First-principles data

Within r²SCAN+U, SnMoF5 (C2/c) (remark: has imaginary modes) is found to have a lowest phonon frequency ω_min (imaginary shown as negative) of -73 cm⁻¹ and a maximum phonon frequency of 571 cm⁻¹. OPScSr (Pmc21, #26) was studied in r²SCAN (remark: has imaginary modes), where its lowest phonon frequency ω_min (imaginary shown as negative) equals -29 cm⁻¹, its maximum phonon frequency equals 626 cm⁻¹ and its zone-center wavenumber ν_LO of the highest longitudinal mode equals 625 cm⁻¹.